| Crystal | Symmetry | Case | Method | Computed Eg [eV] |
|---|---|---|---|---|
| AlBNP | P3m1 | +0.8% biaxial strain in the (0001) plane | GW (G0W0 from PBE) | 2.26 |
| BaMn2P2 | I4/mmm | - | hybrid DFT (HSE06) | 0.98 |